PET-OMAD-S (machine-learned potential) gives C1 Si1 W2 (space group No. 187) a cell volume V (Z = 1) of 49.38 Å³.

DFT (PBEsol) predicts that Cu5 Ir1 Ni6 (space group No. 71) has a volume of the conventional unit cell (24 atoms) of 265.7 Å³.

Tersoff (force field) predicts that β-beryllia has a unit cell volume (Z = 4) of 63.47 Å³.

r2SCAN+rVV10 gives H1 I2 (space group No. 12) a unit cell volume of 439.1 Å³ and a number of atoms in the cell of 12.

vdW-DF-cx gives sodium bromate (space group No. 198) a volume of the unit cell (Z = 4) of 303.8 Å³.

r2SCAN+SOC gives Ba1 Ca1 La1 Sr1 Te4 (space group No. 10) a cell volume V of 292.7 Å³ and a number of atoms in the cell of 8.

PET-OMAD-S (machine-learned potential) gives fluorite-type lutetium dihydride a cell volume V (12 atoms) of 122.8 Å³.

DFT (PBEsol) gives ScNbV2P2 (space group I4mm) a unit-cell volume (12 atoms) of 171.2 Å³.

r2SCAN+D4 gives In2Sb2SeSTe4 (space group Cm) a unit cell volume of 606.9 Å³ and a number of formula units Z of 2.

r2SCAN meta-GGA predicts that As2 Cs7 Ga1 (space group No. 71) has a unit cell volume of 2950 Å³ and a number of atoms in the cell of 40.

r2SCAN meta-GGA gives thortveitite-type calcium pyroarsenate a unit cell volume (22 atoms) of 316.8 Å³.

r2SCAN meta-GGA gives lithium tetrachlorogallate (space group No. 82) (remark: doubtful: two programs disagree under PBEsol) a volume of the conventional unit cell of 318.1 Å³ and a number of formula units Z of 2.